W4B3 (C2/m) was studied in DFT-r2SCAN, where its surface energy of the easiest face's energetically favored termination at the upper limit of the B chemical potential equals 2.89 J m-2 and its Φ (lowest-energy face, lowest-energy termination, B-rich limit) equals 4.67 eV.